{"formula": "La₂YSc", "sg": "C2/m, monoclinic", "xc": "r²SCAN", "asymmetry parameter of the electric field gradient at La": 0.67, "asymmetry parameter of the electric field gradient at Y": 0.01}